DFT results

Sr4FeMoO8 (C2/m)
functional: HSE06
calculated band-gap energy: 1.2 eV

tetragonal Cu₃GeSe₄ (I-42m)
functional: r2SCAN
nearest-neighbour Cu–Se distance: 2.38 Å
nearest-neighbour Ge–Se distance: 2.41 Å

monoclinic RhSrSi₂(100) slab (P2₁/m)
functional: r2SCAN
γ_surf: 1.0 J/m^2

tetragonal Al₃PtRu₂ (P4/mmm)
functional: PET-OMat-S (machine-learned potential)
frequency of the lowest Γ-point optical mode (negative values denote imaginary frequencies): 85.22 cm^-1

CrH2 (I4/mmm), (110) surface, ending in half a plane of H over Cr
functional: r2SCAN
γ_surf: 1.1 J/m^2

tetragonal Ir₃SmP (I4mm)
functional: r2SCAN
heat of formation: -0.9 eV per atom

Ge/Si₁₋ₓGeₓ (x = 0.15625) interface (substrate: Si₀.₁₈₇₅Ge₀.₈₁₂₅(110))
functional: HSE06+SOC
CBO (second layer − the first layer): -0.351 eV
VBO (first layer − the second layer): 0.576 eV
calculated energy gap of the first layer: 0.662 eV
calculated energy gap of the second layer: 0.887 eV

orthorhombic Al₂SeO₆ (Pnnm), at T = 600 K
functional: r2SCAN
intragranular κ_lat along the a axis (grain size 100 nm): 6.1 W/m·K
lattice thermal conductivity along the b axis within a single 100 nm grain: 9.9 W/m·K
intragranular κ_lat along the c axis (grain size 100 nm): 8.7 W/m·K

alpha-Ho₂Si₂O₇
functional: r2SCAN
remark: 4f levels left out
bandgap pressure coefficient αP: 30.7 meV/GPa
calculated band gap volume deformation potential: -4.24 eV
calculated hydrostatic deformation potential of the lowest direct gap (dE/d ln V): -4.66 eV
bulk modulus under hydrostatic loading: 138 GPa

ZnTe(100) [F-43m] on top of CaHCl(001) [P4/nmm]
functional: r²SCAN+rVV10 with HSE06 band edges
VBO (film − the substrate): 2.46 eV
CBO (film − the substrate): -0.427 eV

rhombohedral Pu₃MnLi₄Se₈ (R-3m)
functional: r2SCAN
on-site magnetic moment m_Mn: 4.46 μ_B
on-site magnetic moment m_Pu: 4.63 μ_B

C4H12Br4FeP (F-43m)
functional: rVV10
harmonic average of the effective mass of holes over crystal directions: 1.065 m_0
maximum spin magnetic moment on a single atom: 3.673 μ_B

hexagonal Ni₅Lu (P6/mmm)
functional: r2SCAN
on-site magnetic moment m_Lu: -0.06 μ_B

rhombohedral Ge₃Te₄ (R-3m), 2D slab, layer count 1
functional: BEEF-vdW
remark: doubtful
energy of cleavage: 0.3 J/m^2

cubic HgAgY₂ (Fm-3m)
functional: r2SCAN
calculated fundamental gap including spin–orbit effects: 0.00 eV

tetragonal Pt₂MnTi(111) slab (P4/mmm)
functional: r2SCAN
electron work function: 4.5 eV

orthorhombic ZnTb₂BaO₅ (Pnma), at T = 300 K
functional: r2SCAN
third- to second-order force ratio F3/F2 in percent at classical thermal displacements: 15
percentage contribution of four-phonon processes to the scattering of heat-carrying phonons: 7
off-diagonal contribution to lattice thermal conductivity in percent: 15

cation-ordered orthorhombic zinc titanium nitride
functional: r2SCAN
energy above the ground-state hull: 0.0 meV per atom
cohesive energy: 5.00 eV per atom
crystallographic density Dx: 4.90 g/cc

trigonal Zn₄CdS₅ (P3m1)
functional: HSE06
average volume per atom: 21 Å3/atom

tetragonal Ni₄Co₄Mn (I4/mmm)
functional: r2SCAN
d ln M/d ln V: 0.39
bulk modulus under hydrostatic loading: 203 GPa

tetragonal TaTl₂FrO₄ (I-42m)
functional: PET-MAD-S 1.6 (machine-learned potential)
bulk modulus B: 37 GPa

orthorhombic Pr₃SbO₇ (Cmcm)
functional: r2SCAN
occupation n_2p per O atom: 4.9
oxygen 2p band centre (filled states only, valence band top at zero): -1.84 eV

AlTa7N8 (Fm-3m), Al 2p3/2 core level
functional: HSE06
binding energy EB (EF = 0): 74.10 eV

orthorhombic Ga₃Y₇N₂ (Cmmm)
functional: r2SCAN
mean ε2 over 800–2500 nm (interband only, no Drude term): 20

NASICON-type NaSn₂P₃O₁₂ (R-3c), O-site Cl (ClO), site (0.02, 0.19, 0.91), multiplicity 36, Wyckoff letter f
functional: r²SCAN with HSE06 band edges
(+1/-1) CTL above the VBM: 3.96 eV
(+1/-1) CTL below the CBM: 1.40 eV

Li₃Sb(110) [Fm-3m] on a GaAs(110) [F-43m] substrate
functional: r²SCAN+rVV10
separation work: 0.819 J/m^2
smallest cross-interface atomic separation: 2.57 Å
interface dipole potential: -0.680 eV

Zr2NiSi3 (P63/mmc)
functional: HSE06
heat of formation: -0.7 eV per atom

Pd2In2O7 (Fd-3m), at 600 K
functional: r2SCAN
cutoff frequency for 50% of the phonon heat transport in 100 nm grains: 74 cm^-1
cutoff frequency for 90% of the phonon heat transport in 100 nm grains: 277 cm^-1

Ba2SiS4 (Pnma), electrons
functional: r²SCAN+SOC
maximum PF/τ at room temperature: 9.7 ×10¹⁰ W/(m K² s)
maximum PF/τ at 600 K: 18 ×10¹⁰ W/(m K² s)

BaPtBiO6 (P312), +0.5% uniaxial strain along [11-20]
functional: MACE-MPA-0 (machine-learned potential)
remark: without LO-TO splitting
highest phonon wavenumber at q = 0 (without LO–TO splitting): 564 cm^-1

cubic MnCo₃Se₄ (P-43m), at T = 300 K
functional: r2SCAN
median mean free path of heat-carrying phonons: 80 nm
median speed of heat-carrying phonons: 1.9 km s⁻¹
median relaxation time τ of the heat carriers: 32 ps

Sb2OSSe (C2/m), sheet, 1 layer
functional: r²SCAN+D3(BJ)-ATM
energy of cleavage: 0.4 J/m^2